DFT results

Within r²SCAN+U fit to orders, manganous chloride (P2/m) (transition: Curie) is found to have a Curie–Weiss temperature ΘCW from exchange parameters fitted to magnetic orderings of -48 K, a spin-wave bandwidth from exchange constants fitted to magnetic orderings of 17 meV and a Dsw (energy-mapping method) of 27 meV Å². In the lab, MnCl2 (phase not stated) shows a Curie-Weiss temperature of -3.3 K (Curie-Weiss fit, 13.9 to 300 K).
Within r²SCAN+U+rVV10 fit to orders, rubidium nickel trichloride (P63/mmc) is found to have a Curie–Weiss temperature ΘCW from exchange parameters fitted to magnetic orderings of -31 K. Measurements on it find a Curie-Weiss temperature of -101 K.
LiCrMoCl7 (Pc) (transition: Curie) was studied in r²SCAN fit to orders, where its Curie–Weiss temperature ΘCW from exchange parameters fitted to magnetic orderings equals -163 K and its spin-wave bandwidth from exchange constants fitted to magnetic orderings equals 248 meV.
Within r²SCAN+U fit to orders, Ba2BiCoO6 (I4/mmm) (transition: Néel) is found to have a Curie–Weiss temperature ΘCW from exchange parameters fitted to magnetic orderings of -668 K, a spin-wave bandwidth from exchange constants fitted to magnetic orderings of 68 meV and a spin-wave velocity (total-energy mapping) of 42.9 km/s.
RuVO2F6 (P21) (transition: Néel) was studied in r²SCAN+U fit to orders, where its Curie–Weiss temperature ΘCW from exchange parameters fitted to magnetic orderings equals -875 K, its spin-wave bandwidth from exchange constants fitted to magnetic orderings equals 200 meV and its spin-wave velocity (total-energy mapping) equals 72.8 km/s.
Cl6HgMnRb2 (Fm-3m) (transition: Néel) was studied in r²SCAN+U fit to orders, where its Curie–Weiss temperature ΘCW from exchange parameters fitted to magnetic orderings equals -127 K, its spin-wave bandwidth from exchange constants fitted to magnetic orderings equals 9 meV and its spin-wave velocity (total-energy mapping) equals 6.9 km/s.